Calculations on Pd3PtNb2 (Pmm2) with PET-OMAD-S (machine-learned potential) yield a minimum optical phonon frequency ω_min at the Γ point (imaginary modes negative) of 74.70 cm-1.
Calculations on MnPdLaGe2 (I-4m2) (at 5 GPa) with r²SCAN yield a minimum optical phonon frequency ω_min at the Γ point (imaginary modes negative) of 81.74 cm-1.
With HSE, we obtain for Cd4Sr4SiGe3 (I4mm) a minimum optical phonon frequency ω_min at the Γ point (imaginary modes negative) of 68.77 cm-1.
With r²SCAN, we obtain for Sn3AgAu4 (Pmm2) (uniaxially strained by -1% along [001]) a minimum optical phonon frequency ω_min at the Γ point (imaginary modes negative) of 27.80 cm-1.
With LDA, we obtain for Ca2PdO4 (Cmmm) a minimum optical phonon frequency ω_min at the Γ point (imaginary modes negative) of 129.0 cm-1.
With r²SCAN, we obtain for TiV2Cr (P4/mmm) a minimum optical phonon frequency ω_min at the Γ point (imaginary modes negative) of 93.23 cm-1.
With MACE-MPA-0 (machine-learned potential), we obtain for ZrHf2Ca2O8 (C2/m) a minimum optical phonon frequency ω_min at the Γ point (imaginary modes negative) of 88.65 cm-1.
Calculations on Ga7P3As2Sb2 (R3m) with r²SCAN yield a minimum optical phonon frequency ω_min at the Γ point (imaginary modes negative) of 34.03 cm-1, a direction-averaged lattice contribution to the thermal conductivity at room temperature of 19.23 W/m·K, a lattice thermal conductivity κ_⊥ (normal to c) at room temperature of 22.64 W/m·K, a phonon thermal conductivity along the c-axis at room temperature of 12.42 W/m·K and an average lattice thermal conductivity of the isotopically pure crystal at room temperature of 19.66 W/m·K.
Calculations on HgKCsSe2 (I-4m2) with GGA-PBEsol yield a minimum optical phonon frequency ω_min at the Γ point (imaginary modes negative) of 12.84 cm-1.
Calculations on MgCuPd2 (P4/mmm) with PET-OMat-S (machine-learned potential) yield a minimum optical phonon frequency ω_min at the Γ point (imaginary modes negative) of 84.02 cm-1.
With MACE-MPA-0 (machine-learned potential), we obtain for PdNi2Sn4 (R-3m) (at 4 GPa) a minimum optical phonon frequency ω_min at the Γ point (imaginary modes negative) of 80.95 cm-1.
Calculations on CuRuP (F-43m) with SOGGA yield a minimum optical phonon frequency ω_min at the Γ point (imaginary modes negative) of 227.7 cm-1.
With HSE, we obtain for MgZn3S4 (P3m1) a minimum optical phonon frequency ω_min at the Γ point (imaginary modes negative) of 53.79 cm-1.
Calculations on Te (R-3) with PET-OMAD-S (machine-learned potential) yield a minimum optical phonon frequency ω_min at the Γ point (imaginary modes negative) of 65.46 cm-1.
Calculations on Ruddlesden-Popper Fe2Sr3O6 (I4/mmm) with r²SCAN (remark: not the ground state) yield a minimum optical phonon frequency ω_min at the Γ point (imaginary modes negative) of 85.93 cm-1.
With PET-OMAD-S (machine-learned potential), we obtain for LaAg4In (Cmmm) a minimum optical phonon frequency ω_min at the Γ point (imaginary modes negative) of -36.76 cm-1.
Calculations on AlPO4 (P2_1) with r²SCAN yield a minimum optical phonon frequency ω_min at the Γ point (imaginary modes negative) of 45.58 cm-1.
With PET-OMAD-S (machine-learned potential), we obtain for MgGeO3 (Pbca) (-1.5% biaxial strain in the (001) plane) a minimum optical phonon frequency ω_min at the Γ point (imaginary modes negative) of 46.24 cm-1.
With HSE, we obtain for Au2Ti (I4/mmm) a minimum optical phonon frequency ω_min at the Γ point (imaginary modes negative) of 111.2 cm-1.
With PBE0, we obtain for CsBr2 (C2/m) a minimum optical phonon frequency ω_min at the Γ point (imaginary modes negative) of 16.32 cm-1.
Calculations on ZnNi2Sc3 (P4/mmm) ((100) biaxial strain, ε = -2.4%) with GGA-PBEsol yield a minimum optical phonon frequency ω_min at the Γ point (imaginary modes negative) of 91.88 cm-1.
With PET-MAD-S 1.6 (machine-learned potential), we obtain for arsenopyrite-type FeAsSe a minimum optical phonon frequency ω_min at the Γ point (imaginary modes negative) of 117.2 cm-1.
With r²SCAN, we obtain for HfAsN (P4/nmm) a minimum optical phonon frequency ω_min at the Γ point (imaginary modes negative) of -212.8 cm-1.
Calculations on Ga2BN3 (Imm2) (at 2.5 GPa) with r²SCAN yield a minimum optical phonon frequency ω_min at the Γ point (imaginary modes negative) of 188.2 cm-1.